First-principles data

formula & symmetry & system & method & remark & result \\
\hline
CsGd(SeO4)2 & P-3 & - & r²SCAN & - & field gradient Vzz (Cs) 5.90 ×10²¹ V/m²; field gradient's asymmetry (Cs) 0.00; quadrupole coupling size (Cs) 0.489 MHz; highest NQR line (Cs) 0.105 MHz; field gradient Vzz (Gd) -5.93 ×10²¹ V/m²; field gradient's asymmetry (Gd) 0.00 \\
Ba₃O₅SSc₂ & P4/mmm & electron transport & HSE06+SOC & - & Seebeck coefficient at 600 K (doping 1e+18 per cm³) -543 μV/K; Seebeck coefficient at 600 K (doping 1e+19 per cm³) -348 μV/K; Seebeck coefficient at 600 K (doping 1e+20 per cm³) -174 μV/K; Seebeck coefficient at 600 K (doping 1e+21 per cm³) -62 μV/K \\
In₄YZr & F4̄3m & - & r²SCAN & - & theoretical band gap 0.00 eV \\
CPuRu₂Si & Cmcm & - & r²SCAN & - & states at Fermi level with spin-orbit coupling 0.85 per eV per atom \\
Mg₂SSe₄Zn₃ & R3m & +0.8% isotropic strain within the (101̄0) plane & PET-OMat-S (machine-learned potential) & - & energy relative to the unstrained cell 0.900 meV/atom; mean in-plane stress, positive in tension 0.739 GPa \\
LiSr2ReO6 & I4/m & electrons & HSE06+SOC & - & highest power factor over relaxation time (300 K) 14 ×10¹⁰ W/(m K² s); highest power factor over relaxation time (600 K) 34 ×10¹⁰ W/(m K² s); highest power factor over relaxation time (900 K) 44 ×10¹⁰ W/(m K² s) \\
Al₃GeRu₄ & Pmmm & - & r²SCAN & - & volume 13.3 Å³ per atom \\
scheelite GeHfO₄ & - & - & r²SCAN & - & elastic constant (C11) 443 GPa; elastic constant (C12) 183 GPa; elastic constant (C13) 144 GPa; elastic constant (C33) 341 GPa; elastic constant (C44) 84.1 GPa; elastic constant (C66) 114 GPa \\
Ti₃C₂Cl₂/ML BiOBr contact & - & - & r²SCAN+rVV10 & - & unrelaxed work of separation 0.229 J/m²; spacing 3.286 Å; work function of the contact 4.523 eV; change of vacuum level on adding the sheet 0.167 eV \\
Heusler Pd₂SnYb & - & - & r²SCAN & - & mean Bader basin volume (Yb) 14.2 Å³; mean Bader basin volume (Pd) 20.4 Å³; mean Bader basin volume (Sn) 20.8 Å³ \\
monoclinic Pd₇Se₂(100)/rhombohedral CsICl₂(011̄2) interface & - & - & r²SCAN+rVV10 with HSE06 band edges & this method failed a lab check: a barrier's change between two metals on one substrate & electron barrier 2.58 eV; hole barrier 0.63 eV \\
cubic PdCu₃(111)/fcc Au(111) junction, lattice match 2 & - & - & r²SCAN+rVV10 & - & work of separation 2.81 J/m²; shortest distance across 2.50 Å; contact potential -0.350 eV \\